Computed values

largely disordered NiTi/amorphous Al$_2$O$_3$ stack, with 4.5 O/nm² at the interface | r2SCAN meta-GGA (remark: a learned potential made the glass; this method failed its lab check) | metal gate effective work function: 3.860 eV
crystalline TcW on amorphous HfO2 with 4.5 O/nm² between them | r2SCAN meta-GGA (remark: a learned potential made the glass; this method failed its lab check) | metal gate effective work function: 4.465 eV
crystalline HfTaN$_2$/amorphous HfO$_2$ stack, with 7 O/nm² at the interface | r2SCAN meta-GGA (remark: a learned potential made the glass; this method failed its lab check) | metal gate effective work function: 4.453 eV
Ba$_3$Ti/amorphous Al$_2$O$_3$ stack | r2SCAN meta-GGA (remark: a learned potential made the glass; this method failed a lab check: effective work function on HfO₂) | metal gate effective work function: 3.287 eV
Zn$_3$Cu/amorphous SiO$_2$ stack | r2SCAN meta-GGA (remark: a learned potential made the glass) | metal gate effective work function: 4.072 eV | workfunction of the detached gate metal: 4.346 eV | unrelaxed work of separation: 0.131 J/m^2
Ga3Mo on amorphous HfSiO4 | r2SCAN meta-GGA (remark: a learned potential made the glass; this method failed a lab check: effective work function on HfO₂) | metal gate effective work function: 4.136 eV
Ta3Pd on amorphous SiO2 | r2SCAN meta-GGA (remark: a learned potential made the glass) | metal gate effective work function: 4.131 eV | workfunction of the detached gate metal: 4.098 eV
Al$_3$Re/amorphous HfSiO$_4$ stack | r2SCAN meta-GGA (remark: a learned potential made the glass; this method failed a lab check: effective work function on HfO₂) | metal gate effective work function: 4.041 eV